First-principles data

At the DFT (PBEsol) level, Pb<sub>5</sub>Se<sub>4</sub>Te [C2/m, No. 12] shows a conventional cell volume of 585.2 Å³ and a number of formula units Z of 2.
According to PET-MAD-S 1.6 (machine-learned potential), Hf2Zr2AuCu [C2/m] has a conventional cell volume of 238.4 Å³, a number of atoms in the cell of 12 and a volume per atom of 19.87 Å³.
According to DFT (r2SCAN), Au7Cu2 [P-31m] has a unit cell volume of 147.4 Å³ and a number of formula units Z of 1.
According to DFT (PBEsol), Sr3SnSe4 [Pm-3m] has a unit cell volume of 232.2 Å³, a number of atoms in the cell of 8 and a volume per atom of 29.03 Å³.
According to DFT (PBEsol), CrRh [Pm-3m, No. 221] has a unit cell volume (Z = 1) of 26.72 Å³ and a volume per atom of 13.36 Å³.
At the DFT (PBE) level, CaGd<sub>2</sub>Na<sub>2</sub>O<sub>5</sub> [Cmcm, No. 63] shows a cell volume (40 atoms) of 576.0 Å³.
According to r2SCAN+U, SrPbV2O6 [I4mm] has a unit cell volume of 257.2 Å³ and a number of formula units Z of 2.
According to PET-OMAD-S (machine-learned potential), Bi<sub>2</sub>GaIn [P3m1, No. 156] has a conventional cell volume of 139.1 Å³ and a number of atoms in the cell of 4.